First-principles data

Crystal	Space group	Case	Functional	Work function [eV]
Y4CON2 (101) surface	I4/mmm	YN termination above YC	r²SCAN	2.99